Formula; Symmetry; System; Functional; Remark; Result
Pd7Ta6; R-3m, #166; -; EAM (force field); -; bulk modulus B 202 GPa
Co5PaP2; Immm, #71; -; r²SCAN; -; mean imaginary dielectric constant ε₂ due to interband transitions at wavelengths of 800 to 2500 nm 35
Zr4GeC3; P6_3/mmc, #194; -; r²SCAN; -; "L* 75; color coordinate a* 1; CIELAB yellow-blue coordinate b* 2; C*ab 3"
Pm-3m ZrRu(100) on P42/mbc PdSe(001); -; -; r2SCAN+rVV10; this method failed a lab check: work of separation; work of separation (WoS) 3.76 J/m2
RuLa2CaO6; P2_1/c, #14; -; r2SCAN and HSE06; -; "strongest IR peak position 504 cm⁻¹; IR intensity of the most intense mode 1253 km/mol; total infrared intensity 9755 km/mol; highest polar longitudinal optical phonon frequency 675 cm⁻¹"
Zr (0001)/CdSnAs2 (110) interface; -; -; r2SCAN+rVV10; this method failed a lab check: work of separation; work of separation (WoS) 2.60 J/m2
SrZnGaAl2; Imm2; -; r²SCAN; -; "real relative permittivity (n² − k²) at 633 nm 6.6; imaginary part of the dielectric function at 633 nm 27"
Mg2GeTe4; Pnma, #62; -; r2SCAN+rVV10 shifted to the HSE06 gap; -; "theoretical absorption edge offset above Eg 0.61 eV; photon energy at which the direct absorption coefficient reaches 10 μm⁻¹ 2.25 eV; α_dir(589 nm) 7.9 per μm; ideal solar conversion efficiency of a 0.5 micron thick PV cell without phonon-assisted absorption 17.6 %"
ZnTe; P6422; Nb substituting for Zn, 1 in 12; vdW-DF2; doubtful: the moment doesn't fit the electron count, so bands are partly filled on this k-mesh; "net spin magnetic moment per cell 2.89 μ_B; maximum spin magnetic moment on a single atom 1.776 μ_B"
orthorhombic RuSrO3; -; Mn at infinite dilution; r²SCAN; it replaces Ru; "dissolution energy at saturation 0.21 eV; solute-induced volume change -0.8 Å³ per solute atom; μ_solute -3.4 μ_B"
Ga6Se; Pmna, #53; -; r²SCAN; -; "calculated density 4.80 g/cc; decomposition energy ΔEd (compound minus competing phases) 53 meV/atom; energy of cohesion 2.94 eV/atom"
InAcSe2; P2_1/m, #11; at the lattice parameters of AcInTe2; r²SCAN; -; "min. optical phonon freq. at Γ (imag. as negative) 25.88 cm⁻¹; mean high-frequency relative permittivity 8.234; static refractive index n(0) averaged over directions 2.869"